First-principles data

- La2B3C2 (Cmmm): r2SCAN meta-GGA density of states at the Fermi energy 0.35 per eV per atom
- beta-LiAsSe₂: r2SCAN meta-GGA hole effective mass along b 0.54 m_e, hole effective mass at 8° from the c axis 0.84 m_e, hole effective mass m_h* at 8° from the (100) normal 1.4 m_e